DFT results

Calculations on Sr₂CN₂ClBr (Cm) with LDA yield a unit-cell volume (Z = 2) of 289.1 Å³.

Calculations on PtAg intermetallic (P-6m2) with PBE yield a unit cell volume (2 atoms) of 32.90 Å³ and a volume per atom of 16.45 Å³.

With r2SCAN, we obtain for barium zinc oxide (BaZnO₂) (Pna2₁) a unit-cell volume (16 atoms) of 272.8 Å³ and a volume per atom of 17.05 Å³.

With BLYP, we obtain for Al₂BN₃ (P6₃mc) a unit cell volume of 113.2 Å³ and a number of atoms in the cell of 12.

Calculations on CaMgSi₂P₄ (I-4) with HSE06 yield a unit cell volume (Z = 2) of 338.5 Å³.

With PBE, we obtain for Co₂FeZn intermetallic (P4/mmm) a conventional cell volume of 46.85 Å³ and a number of atoms in the cell of 4.

Calculations on GeSbI2 (P3m1) with r2SCAN yield a unit cell volume (16 atoms) of 596.6 Å³.

Calculations on yttrium iron silicide (YFe₁₁Si) (C2/m) with r2SCAN yield a volume of the unit cell (26 atoms) of 340.9 Å³.

With LDA, we obtain for potassium silver phosphide (K₂AgP) (Cmcm) a conventional cell volume (Z = 4) of 412.0 Å³ and a volume per atom of 25.75 Å³.

With PET-OMat-S (machine-learned potential), we obtain for Na2AcYTe2S2 (P2/m) a unit cell volume of 248.3 Å³, a number of atoms in the cell of 8 and a volume per atom of 31.03 Å³.

With HISS, we obtain for Ti₂Co₅NiAl₄ intermetallic (I4/mmm) (remark: doubtful: the cells may differ in a second way, such as a distortion that only some of them made, so their differences needn't come from the stated change) a volume of the unit cell of 278.9 Å³ and a number of atoms in the cell of 24.

Calculations on InScAlGaO6 (R3) with SevenNet-0 (machine-learned potential) yield a unit cell volume (hexagonal axes, Z = 3) of 327.8 Å³.

Calculations on Pb2Sn2S3Te (Pmmm) with MACE-MPA-0 (machine-learned potential) yield a unit cell volume of 226.2 Å³, a number of formula units Z of 1 and a volume per atom of 28.27 Å³.

With mBEEF, we obtain for RuAl5 (Pmmm) a unit cell volume of 88.57 Å³ and a number of atoms in the cell of 6.

Calculations on sodium indium telluride (NaInTe₂) (I4/mcm) with rev-vdW-DF2 yield a cell volume (Z = 4) of 495.2 Å³ and a volume per atom of 30.95 Å³.

With PBEsol, we obtain for iron oxide (FeO) (P4₂/mmc) (remark: not the ground state) a cell volume of 38.87 Å³ and a number of formula units Z of 2.

With r2SCAN, we obtain for titanium vanadium oxide (TiVO₄) (P2₁2₁2₁) a cell volume of 251.2 Å³ and a number of atoms in the cell of 24.

With PBEsol, we obtain for L12 Ni₃Mn (Pm-3m) a unit-cell volume (4 atoms) of 43.04 Å³.

Calculations on Ta₂Nb₇ intermetallic (C2/m) with r2SCAN yield a unit cell volume (Z = 2) of 324.6 Å³ and a volume per atom of 18.03 Å³.

Calculations on TiCu2Si (F-43m) with WC yield a volume of the unit cell of 206.0 Å³, a number of atoms in the cell of 16 and a volume per atom of 12.88 Å³.

With PET-MAD-S 1.6 (machine-learned potential), we obtain for scandium bismuth selenide (Sc₂BiSe) (C2/m) a unit cell volume (8 atoms) of 187.8 Å³.

With bond-order (force field), we obtain for wurtzite CdTe (P63mc) a cell volume of 136.4 Å³ and a number of formula units Z of 2.

With PET-OMAD-S (machine-learned potential), we obtain for In₅GaAs₂Bi₄ (C2) a unit-cell volume of 798.7 Å³ and a number of formula units Z of 2.

With r2SCAN, we obtain for gadolinium manganese oxide (Gd₂Mn₂O₇) (P2₁) a unit cell volume (Z = 4) of 492.4 Å³ and a volume per atom of 11.19 Å³.

Calculations on marcasite FeTe2 (Pnnm) with SevenNet-0 (machine-learned potential) yield a volume of the unit cell of 127.7 Å³ and a number of atoms in the cell of 6.

Calculations on Na2Si2O3Se2 (P321) with r2SCAN yield a unit cell volume of 192.9 Å³, a number of atoms in the cell of 9 and a volume per atom of 21.43 Å³.

With MACE-MPA-0 (machine-learned potential), we obtain for niobium vanadium selenide (NbVSe₄) (Cmmm) (remark: not the ground state) a unit-cell volume (12 atoms) of 271.4 Å³.

With PBEsol, we obtain for BaAg2Ge2 (I4/mmm) a cell volume of 221.2 Å³ and a number of atoms in the cell of 10.

With PBEsol, we obtain for HfTiO4 (Pmmm) a unit-cell volume (12 atoms) of 136.8 Å³.

With r2SCAN-L, we obtain for L10 ZnPt (P4/mmm) a unit cell volume (Z = 1) of 29.02 Å³.

Calculations on potassium gold hydride (KAuH₂) (R-3m) with PBEsol yield a unit cell volume (hexagonal axes) of 250.8 Å³ and a number of atoms in the cell of 12.

Calculations on chromium telluride (Cr₃Te) (Fm-3m) with PET-OMat-S (machine-learned potential) yield a unit cell volume (Z = 4) of 225.8 Å³ and a volume per atom of 14.11 Å³.